tetragonal CuAgAu6 intermetallic (P4/mmm) by r²SCAN → volume-specific absorption cross-section σ_abs/V of a small sphere in H₂O (400–700 nm) 32 μm²/μm³, volume-specific absorption cross-section σ_abs/V of a small sphere in H₂O (700–1350 nm) 0.80 μm²/μm³
KAuO2(011) deposited on MgO(100), fit 2 by r2SCAN+rVV10 → work of separation 0.725 J m-2, shortest interfacial contact distance 2.14 Å, interface dipole -0.395 eV
hexagonal tungsten(IV) sulfide (WS2) (P6_3/mmc), diffusion of interstitial chlorine, bulk 2H, singly negative by r²SCAN (remark: r2SCAN's barrier changed by -0.32 eV from the smaller supercell to the larger, so it may not be converged in the cell's size) → E_m in the (0 0 1) plane 1.39 eV
scheelite-type calcium wolframate, oxygen monovacancy by r2SCAN with HSE06 band edges (remark: further charges may be stable) → spectral width of the emission at T = 300 K (e⁻ capture, initial q = +2) 0.76 eV
orthorhombic strontium manganese antimonide (Sr2MnSb2) (Pnma) by r2SCAN+rVV10 → largest on-site spin moment (sphere-integrated) 4.22 μB, splitting between spin-up and spin-down bands averaged over the top 1 eV of filled states 0.012 eV, average spin splitting within 1 eV above the conduction band minimum 0.009 eV
monoclinic CaFe3O(PO4)3 (P2_1/m), temperature: 600 K by r2SCAN+U → lattice contribution to the thermal conductivity 1.7 W/(m·K), phonon thermal conductivity of the isotopically pure crystal 1.7 W/(m·K), lattice thermal conductivity κ_L for 100 nm grains 1.5 W/(m·K), lattice thermal diffusivity (D_lat) 0.55 mm²/s, constant-volume heat capacity 3.01 MJ/(m³ K), anharmonic linewidth/frequency (heat-capacity-weighted, %) 6.0
rhombohedral ytterbium orthoborate (YbBO3) (R-3c), temperature: 300 K by r²SCAN → cubic force at classical thermal amplitudes (% of harmonic) 14, % of heat-carrying phonon scattering from 4ph processes 5, percentage of lattice thermal conductivity from wave-like tunnelling 5
orthorhombic iron platinum (FePt) (Pmma) by r²SCAN → saturation magnetisation μ_0M_s 1.51 T, electron spin polarisation at ε_F -52 %; vs observed: FePt (L1_0, P4/mmm): saturation magnetisation 1.445 T (298 K)